DFT results

Sr2ZnPdO5 (Cmc2_1), zinc-site vacancy
functional: DFT-HSE06
(1-/2-) charge transition level above the VBM: 1.75 eV
(1-/2-) charge transition level below the CBM: 0.17 eV